Simulation summary

| compound | symmetry | method | remark | enthalpy of mixing ΔH_mix from the Fm3̄m end members CaS and CaO [meV/atom] |
|---|---|---|---|---|
| Ca₄S₃O | Pm3̄m, No. 221 | r2SCAN+D3(BJ) | doubtful: it includes the strain energy of another functional's geometry | 194.8 |